| Compound | Symmetry | Theory | Result |
|---|---|---|---|
| Y6Cu5Al | #65 | r²SCAN | unscreened plasma energy of free electrons 3.36 eV; least unscreened plasma energy over polarisations 3.20 eV; lowest plasmon 12.21 eV; plasmonic quality −ε1/ε2 at 633 nm 0.17; sunlight absorbed by an opaque piece 43 %; daylight through a 10 nm film 40 % |
| Ca4Pd3Au | #123 | r²SCAN | unscreened plasma energy of free electrons 4.63 eV; lowest plasmon 10.08 eV; plasmonic quality −ε1/ε2 at 633 nm 1.4; sunlight absorbed by an opaque piece 31 %; daylight through a 10 nm film 46 %; width of hyperbolic range 0.00 eV |
| Sr | #166 | r²SCAN | unscreened plasma energy of free electrons 2.00 eV; least unscreened plasma energy over polarisations 1.89 eV; lowest plasmon 4.46 eV; width of clear window above plasmon 0.80 eV; plasmonic quality −ε1/ε2 at 633 nm 0.80; sunlight absorbed by an opaque piece 40 % |
| MoNiRu2 | #123 | r²SCAN | unscreened plasma energy of free electrons 5.98 eV; least unscreened plasma energy over polarisations 5.68 eV; lowest plasmon 10.01 eV; plasmonic quality −ε1/ε2 at 633 nm 0.22; sunlight absorbed by an opaque piece 28 %; daylight through a 10 nm film 7 % |
| Li3Pt2As | #141 | r²SCAN | unscreened plasma energy of free electrons 3.94 eV; least unscreened plasma energy over polarisations 3.24 eV; lowest plasmon 12.86 eV; plasmonic quality −ε1/ε2 at 633 nm 0.04; sunlight absorbed by an opaque piece 43 %; daylight through a 10 nm film 23 % |
| Ba2AgIn2 | #12 | r²SCAN | unscreened plasma energy of free electrons 2.12 eV; least unscreened plasma energy over polarisations 1.94 eV; lowest plasmon 9.16 eV; plasmonic quality −ε1/ε2 at 633 nm 0.13; sunlight absorbed by an opaque piece 46 %; daylight through a 10 nm film 37 % |
| Ho3WB7 | #63 | r²SCAN | unscreened plasma energy of free electrons 1.65 eV; least unscreened plasma energy over polarisations 1.48 eV; lowest plasmon 19.34 eV; sunlight absorbed by an opaque piece 53 %; daylight through a 10 nm film 31 %; width of hyperbolic range 0.00 eV |
| LaPt2GeSi | P4/nmm | r²SCAN | unscreened plasma energy of free electrons 4.58 eV; least unscreened plasma energy over polarisations 1.82 eV; lowest plasmon 15.72 eV; plasmonic quality −ε1/ε2 at 633 nm 0.30; sunlight absorbed by an opaque piece 42 %; daylight through a 10 nm film 37 % |
| HfV2 | #139 | r²SCAN | unscreened plasma energy of free electrons 3.51 eV; lowest plasmon 17.99 eV; sunlight absorbed by an opaque piece 46 %; daylight through a 10 nm film 23 %; mean interband ε2 from 800 to 2500 nm 32 |
| TmNi4B | P6/mmm | r²SCAN | unscreened plasma energy of free electrons 3.77 eV; least unscreened plasma energy over polarisations 2.97 eV; lowest plasmon 14.99 eV; plasmonic quality −ε1/ε2 at 633 nm 0.20; sunlight absorbed by an opaque piece 36 %; daylight through a 10 nm film 20 % |
| LaRuGe2Si | I4mm | r²SCAN | unscreened plasma energy of free electrons 4.20 eV; least unscreened plasma energy over polarisations 3.72 eV; lowest plasmon 15.43 eV; plasmonic quality −ε1/ε2 at 633 nm 0.01; sunlight absorbed by an opaque piece 44 %; daylight through a 10 nm film 21 % |
| Hf3NiRh2Al3 | P-62m | r²SCAN | unscreened plasma energy of free electrons 3.33 eV; least unscreened plasma energy over polarisations 1.90 eV; lowest plasmon 17.82 eV; sunlight absorbed by an opaque piece 44 %; daylight through a 10 nm film 18 %; width of hyperbolic range 0.13 eV |
| Li9Ge4 | #63 | r²SCAN | unscreened plasma energy of free electrons 3.82 eV; least unscreened plasma energy over polarisations 3.31 eV; lowest plasmon 13.39 eV; sunlight absorbed by an opaque piece 53 %; width of hyperbolic range 0.00 eV |
| Sc5HfAg4 | #123 | r²SCAN | unscreened plasma energy of free electrons 3.71 eV; least unscreened plasma energy over polarisations 2.21 eV; lowest plasmon 11.72 eV; plasmonic quality −ε1/ε2 at 633 nm 0.32; sunlight absorbed by an opaque piece 41 %; daylight through a 10 nm film 44 % |